First-principles data

With r2SCAN, we obtain for ScTiMo2C3 in Cm a σ_abs/V for a small spherical nanoparticle in water at λ = 400–700 nm of 14 μm²/μm³ and a σ_abs/V for a small spherical nanoparticle in water at λ = 700–1350 nm of 5.3 μm²/μm³.